Computed values

Crystal  Symmetry  Functional  Result
Fe8Sb3As  I4mm  SevenNet-l3i5 (machine-learned potential)  conventional cell volume 364.7 Å³; number of formula units Z 2; volume per atom 15.20 Å³
Sr2AlFeO6  P4/mmm  PET-OMat-S (machine-learned potential)  conventional cell volume (10 atoms) 115.5 Å³
LiCuInAlTe3S  P1  vdW-DF2  conventional cell volume (Z = 1) 240.9 Å³
PdZrP2  P4/nmm  DFT-PBEsol  conventional cell volume (8 atoms) 124.3 Å³